First-principles data

DFT (r2SCAN) gives the lithium beryllium aluminum nitride LiBe4AlN4 (#10) a net moment per formula unit of 0.00 μB.
r2SCAN+rVV10 gives SSe2 (#5) a net moment per formula unit of 0.00 μB.